Calculated properties

According to DFT-PBEsol, Al2Co3Ni in P4/mmm has a cell volume of 66.15 Å³ and a number of formula units Z of 1.